R-3m Sb(0001) on R-3m KHoS2(10-11) by r2SCAN+rVV10 (remark: this method failed a lab check: work of separation) -> work of separation 0.25 J/m²
Au(001) on B-ended W2B(001) (CuAl2 structure) by r2SCAN+rVV10 -> work of separation 2.77 J/m², work of adhesion (at most twice the metal's surface energy) 2.77 J/m², contact angle 9 degrees, spacing 1.63 Å
Mo (110)/Ta$_{2}$B (101) (CuAl2 type) by r2SCAN+rVV10 -> work of separation 4.95 J/m², work of adhesion (at most twice the metal's surface energy) 4.95 J/m², contact angle 62 degrees, spacing 1.94 Å
fluorite-type NiSi$_{2}$ (111) on top of rhombohedral Bi$_{2}$Te$_{3}$ (0001) by r2SCAN+rVV10 (remark: this method failed a lab check: work of separation) -> work of separation 0.43 J/m²
Cr (110)/Ga$_{2}$O$_{3}$ (01$\bar{1}$2) (corundum structure) by r2SCAN+rVV10 (remark: this method failed a lab check: a work of adhesion's change between two substrates) -> work of separation 2.47 J/m², work of adhesion (at most twice the metal's surface energy) 2.47 J/m², contact angle 102 degrees
hexagonal K$_{3}$As (10$\bar{1}$0) on top of orthorhombic Zn$_{2}$SnO$_{4}$ (011) [spinel (111)] by r2SCAN+rVV10 -> work of separation 1.68 J/m², shortest distance across 2.51 Å, interface dipole -3.24 eV
zinc-blende ZnTe (100) on top of cubic PbTiO$_{3}$ (100) by r2SCAN+rVV10 -> work of separation 0.57 J/m², shortest distance across 1.99 Å, interface dipole 0.88 eV
tetragonal BaTiO$_{3}$ (100) on top of hexagonal CuAlO$_{2}$ (10$\bar{1}$0) by r2SCAN+rVV10 -> work of separation 1.00 J/m², shortest distance across 1.92 Å, interface dipole -0.57 eV
hexagonal Tc (0001) on top of cubic RuSi (110) by r2SCAN+rVV10 (remark: this method failed a lab check: work of separation) -> work of separation 4.35 J/m²
P6/mmm NbAu2(11-20) on Fm-3m Co2MnSn(100) by r2SCAN+rVV10 -> work of separation 3.84 J/m², shortest distance across 2.34 Å, contact potential 0.651 eV
P63/mmc MnTe(0001) on R-3m Sb2Te3(0001) by r2SCAN+rVV10 -> work of separation 0.210 J/m², shortest distance across 4.07 Å, interface dipole -0.148 eV
rhombohedral Ti$_{5}$Al$_{2}$C$_{3}$ (0001) on top of hexagonal WC (10$\bar{1}$1) by r2SCAN+rVV10 -> work of separation 4.77 J/m², shortest distance across 2.34 Å, contact potential 0.58 eV